According to DFT-HSE06, Sn2CaSrO6 (R3) has a volume of the conventional unit cell (hexagonal axes) of 418.8 Å³ and a number of formula units Z of 3.
According to DFT-PBEsol, Ga5In2P2Sb5 (Cm) has a unit cell volume of 767.4 Å³ and a number of formula units Z of 2.